DFT results

Calculations on PbZnSeTe (Pmm2) with PET-OMat-S+D3(BJ) (machine-learned potential) yield a unit cell volume of 117.3 Å³ and a number of atoms in the cell of 4.
Calculations on wurtzite GaAs (P6_3mc) with SevenNet-0+D3(BJ) (machine-learned potential) yield a unit cell volume of 91.70 Å³ and a number of atoms in the cell of 4.
Calculations on Ga2B4P5O20(PO4) (P-4) with DFT (r2SCAN) yield a unit cell volume of 417.2 Å³ and a number of formula units Z of 1.
With WC, we obtain for ScPO4 (Cmmm) a unit cell volume of 114.7 Å³, a number of formula units Z of 2 and a volume per atom of 9.561 Å³.
With DFT (r2SCAN), we obtain for Hf4Cu3 (I4/mmm) a unit cell volume (Z = 2) of 243.8 Å³.
Calculations on the titanium oxide TiO2 (Fd-3m) with PET-OMAD-S (machine-learned potential) yield a unit cell volume (Z = 8) of 578.1 Å³.
Calculations on BaSrCrRuO6 (P6_3mc) with DFT (r2SCAN) yield a unit cell volume of 256.6 Å³ and a number of formula units Z of 2.
With DFT (r2SCAN), we obtain for the scandium iron gallium carbide ScFe2Ga2C (P4/mmm) a unit cell volume (Z = 1) of 79.98 Å³.
Calculations on Co13Pt3 (Amm2) with DFT (r2SCAN) yield a unit cell volume (Z = 2) of 375.0 Å³.
Calculations on the copper manganese carbide CuMn7C2 (P4/mmm) with DFT (LDA) (remark: doubtful) yield a unit cell volume of 100.9 Å³, a number of formula units Z of 1 and a volume per atom of 10.09 Å³.
Calculations on the lead mercury sulfide PbHgS2 (P3m1) with HSE12 yield a unit cell volume (8 atoms) of 242.1 Å³.
With SevenNet-l3i5 (machine-learned potential), we obtain for D022 VAl3 (I4/mmm) a unit cell volume of 117.8 Å³ and a number of atoms in the cell of 8.